Compound  Space group  Functional  Remark  Result
Sn3Ge2SiN8  R3m  GGA-PBEsol  -  unit cell volume (hexagonal axes) 471.7 Å³; number of atoms in the cell 42; volume per atom 11.23 Å³
Sr₂SnSe₅  P2₁2₁2  revPBE+D3  -  conventional cell volume (Z = 8) 1664 Å³; volume per atom 26.00 Å³
Ti2MnPtSb2  R3m  r²SCAN  -  conventional cell volume (hexagonal axes, 18 atoms) 346.3 Å³; volume per atom 19.24 Å³
LuAlGa2O6  Cm  MACE-MPA-0 (machine-learned potential)  doubtful  unit cell volume 234.8 Å³; number of formula units Z 2
SnGe  P6₃mc  SCAN  -  unit cell volume 115.1 Å³; number of formula units Z 2
HfPdSi  P-62m  GGA-PBEsol  -  cell volume (9 atoms) 142.4 Å³
Ca2CuS3  C2/m  GGA-PBEsol  -  volume of the conventional unit cell 243.6 Å³; number of atoms in the cell 12
ScB₂N₃  P3m1  GGA-PBEsol  -  conventional cell volume (Z = 2) 98.85 Å³
Cu₄SnP₁₀  R3m  MACE-MPA-0 (machine-learned potential)  -  cell volume V (hexagonal axes) 816.9 Å³; number of formula units Z 3; volume per atom 18.15 Å³
YSc₃Al₈  P-4m2  GGA-PBE  -  unit cell volume 225.1 Å³; number of formula units Z 1
lutetium nickel borocarbide (LuNi₂B₂C)  I4/mmm  PBE0  -  cell volume 124.4 Å³; number of atoms in the cell 12
Ru₂CO  I4₁/amd  GGA-PBEsol  -  volume of the conventional unit cell 168.1 Å³; number of formula units Z 4
corundum-type titanium(III) oxide  R-3c  r2SCAN+rVV10  -  volume of the unit cell (hexagonal axes, Z = 6) 307.5 Å³
SrBaPb2S6  I-42m  SevenNet-l3i5 (machine-learned potential)  -  volume of the unit cell 588.2 Å³; number of formula units Z 2; volume per atom 29.41 Å³
D022 niobium trialuminide  -  r²SCAN  -  cell volume 125.7 Å³; number of atoms in the cell 8; volume per atom 15.71 Å³
In₃Al₂N₅  Imm2  PET-MAD-S 1.6 (machine-learned potential)  -  unit cell volume (20 atoms) 265.8 Å³; volume per atom 13.29 Å³